First-principles data

## monoclinic TiHfO in P2/c, m/n superlattice, m = 2, n = 2
BEEF-vdW results
density of electronic states g(E) within roughly 0.4 eV on either side of the Fermi level: 0.361 states/eV per atom